yttrium chromium gallium germanide (Y3CrGa3Ge2) [P-62m] by DFT-r2SCAN → Y 4d projected DOS at the Fermi level (states/eV per Y atom) 0.32, Cr 3d projected DOS at the Fermi level (states/eV per Cr atom) 0.30, Ga 4s projected DOS at the Fermi level (states/eV per Ga atom) 0.010, Ga 4p projected DOS at the Fermi level (states/eV per Ga atom) 0.11, Ge 4s projected DOS at the Fermi level (states/eV per Ge atom) 0.012, Ge 4p projected DOS at the Fermi level (states/eV per Ge atom) 0.085
Y-Co-Sn compound Y3CoSn [P21/m] by DFT-r2SCAN → plasma frequency ω_p 1.69 eV, RMS Fermi velocity 2.54 ×10⁵ m/s, ρλ 46.9 ×10⁻¹⁶ Ω m², lowest plasma frequency ω_p 1.36 eV, ħω_p (max) 2.16 eV, ρλ along the most favorable axis 30.3 ×10⁻¹⁶ Ω m²
manganese iron nitride (Mn2FeN3) [I4/mmm], (112) facet by DFT-r2SCAN → work function 4.0 eV
ZnTi(BO3)2 [P21/c], Vac_Ti defect by r²SCAN with HSE06 band edges → (+4/+3) thermodynamic transition level above the valence band edge 0.51 eV, (+4/+3) thermodynamic transition level below the conduction band edge 3.88 eV, (+1/0) thermodynamic transition level above the valence band edge 1.54 eV, (+1/0) thermodynamic transition level below the conduction band edge 2.85 eV, (0/−3) thermodynamic transition level above the valence band edge 1.98 eV, (0/−3) thermodynamic transition level below the conduction band edge 2.40 eV
HfS2(0001) (P-3m1)/WSe2(0001) (P63/mmc) heterojunction by r²SCAN+rVV10 with HSE06 band edges → valence band offset ΔE_v (positive if lower in the substrate) -1.81 eV, conduction band offset ΔE_c (positive if lower in the substrate) -1.38 eV
CaAs2P [P-1] by DFT-r2SCAN → DOS at the Fermi level 0.007 per eV per atom
platinum copper antimonide (Pt8Cu2Sb) [C2/m] by DFT-r2SCAN → mean atomic volume 15 Å³/atom
2H-tungsten disulfide [P63/mmc], valence-band holes by HSE06 + spin-orbit coupling → Seebeck coefficient (1e+18 cm⁻³ doping, 600 K) 519 μV K⁻¹, Seebeck coefficient (1e+19 cm⁻³ doping, 600 K) 323 μV K⁻¹, Seebeck coefficient (1e+20 cm⁻³ doping, 600 K) 149 μV K⁻¹, Seebeck coefficient (1e+21 cm⁻³ doping, 600 K) 60 μV K⁻¹
francium platinum oxide (Fr2PtO2) [I4/mmm] by r²SCAN+rVV10 → energy above the ground-state hull 0.0 meV/atom, mass per unit volume 7.86 g/cm³, E_form (SOC) -1.127 eV atom⁻¹
sodium manganese trifluoride (NaMnF3) [R3c] by r²SCAN+U → largest on-site spin moment (sphere-integrated) 4.24 μB, average spin splitting within 1 eV below the valence band maximum 0.005 eV, splitting between spin-up and spin-down bands averaged over the bottom 1 eV of empty states 0.006 eV, stabilization energy of the best altermagnetic state over the best competing magnetic state 7.0 meV per magnetic atom
TlSmP2Se6 [P21] by r²SCAN and r²SCAN+rVV10 → refractive index n_b (E ∥ b) 2.711, n for E ∥ (θ = 59° from z, φ = 180° from x) 2.723, n for E ∥ (θ = 31° from z, φ = 0° from x) 2.762
VO2Te [C2/m] by r²SCAN+U (remark: has imaginary modes; may be too low, without LO-TO splitting) → highest lattice vibrational frequency 502 cm^-1
C12H32S2Si4 [P-1] by r²SCAN+rVV10 → effective mass of electrons 1.50 m_e
LaSeCl (100) surface [Pnma], d_slab = 11.3 Å by DFT-HSE06 → nearest-neighbor distance averaged over all atoms 2.969 Å, film thickness measured between the outermost atomic centers 10.34 Å, closest atom–atom distance 2.847 Å
C6H8CdN10O4 [C2/c], (110) surface, ending in H over N, from the bulk band edges by r²SCAN+rVV10 → surface electron affinity 2.5 eV
AgCuCdSiTe4 [I-4], conduction electrons by r²SCAN + spin-orbit coupling (remark: The undoped crystal's own electrons and holes change the coefficient by 10 μV/K or more up to 10¹⁸ per cm³ at 900 K, and the second set's often at heavier doping and lower temperature too. Those values hang on the gap, and on giving electrons and holes the same relaxation time. r2SCAN usually makes a gap too narrow. HSE06 gives these bands a gap of 0.96 eV) → highest power factor normalised by the relaxation time at 300 K 4.5 ×10¹⁰ W/(m K² s), highest power factor normalised by the relaxation time at 600 K 14 ×10¹⁰ W/(m K² s), highest power factor normalised by the relaxation time at 900 K 24 ×10¹⁰ W/(m K² s)